Calculated properties

HISS run on BaSr3O4 in Pm-3m finished: cell volume V = 144.5 Å³, number of formula units Z = 1
r²SCAN run on LaC2AtO6 in C2/c finished: cell volume V = 617.2 Å³, number of formula units Z = 4
r2SCAN+rVV10 run on Ra₂MnAs₂ in Ibam, orthorhombic finished: cell volume V = 651.4 Å³, number of atoms in the cell = 20, volume per atom = 32.57 Å³
r²SCAN run on Al₇N₃P₃As in Imm2, orthorhombic finished: cell volume V (Z = 2) = 438.3 Å³, volume per atom = 15.66 Å³
r²SCAN run on Ba2SrMoO6 in C2/m finished: cell volume V (Z = 2) = 315.4 Å³
r²SCAN run on MgAl₂GeO₆ in R3, rhombohedral finished: cell volume V (hexagonal axes) = 270.3 Å³, number of atoms in the cell = 30
PBE+U run on K3CrV2O8 in P-3m1 finished: cell volume V (Z = 1) = 214.3 Å³
r²SCAN run on Ru₃ZnSi₂ in P4/mmm, tetragonal finished: cell volume V (Z = 1) = 76.40 Å³